the study of adsorption in HSE06+D4 (starting from r2SCAN's structures) gives the (100) facet of Al$_2$AgPS$_6$ (Fdd2, #43) (slab: large) a HSE06-D4 adsorption energy of CO of -0.71 eV.
the study of adsorption in HSE06+D4 (starting from r2SCAN's structures) predicts that the (010) facet of Ti$_2$HfSr$_4$O$_{10}$ (Cmcm, #63) has a HSE06-D4 adsorption energy of CO of -0.96 eV.